DFT results

Task: estimate the r²SCAN result for chalcopyrite cadmium germanium arsenide (100).
Answer: adsorption energy of whole CO2 in r2SCAN -0.25 eV